Computed values

Formula, Space group, Theory, Result
Mg2AgAlS4, I-42m, r2SCAN, lowest zone-center optical phonon frequency (negative if imaginary) 63.41 1/cm; orientation-averaged linear thermal expansion coefficient αL(300 K) 5.250 10⁻⁶/K; Grüneisen γ(300 K) 0.617; CP(T = 300 K) 175.12 J/(mol K); standard entropy at 298.15 K 225.12 J/(mol K)
InGaPAs, P3m1, PET-OMAD-S (machine-learned potential), lowest zone-center optical phonon frequency (negative if imaginary) 48.12 1/cm; orientation-averaged linear thermal expansion coefficient αL(300 K) 5.077 10⁻⁶/K; linear thermal expansion coefficient perpendicular to the c axis at room temperature 9.806 10⁻⁶/K; c-axis coefficient of thermal expansion (CTE) at room temperature -4.380 10⁻⁶/K; Grüneisen γ(300 K) 0.598; CP(T = 300 K) 92.16 J/(mol K)
Mg2Y, I4/mmm, PBEsol, lowest zone-center optical phonon frequency (negative if imaginary) 153.9 1/cm; orientation-averaged linear thermal expansion coefficient αL(300 K) 16.68 10⁻⁶/K; Grüneisen γ(300 K) 1.261; CP(T = 300 K) 74.46 J/(mol K); standard entropy at 298.15 K 107.10 J/(mol K)
In3As2N, I-4m2, PBEsol, lowest zone-center optical phonon frequency (negative if imaginary) 39.33 1/cm; orientation-averaged linear thermal expansion coefficient αL(300 K) 5.285 10⁻⁶/K; Grüneisen γ(300 K) 0.696; CP(T = 300 K) 138.12 J/(mol K); standard entropy at 298.15 K 209.76 J/(mol K)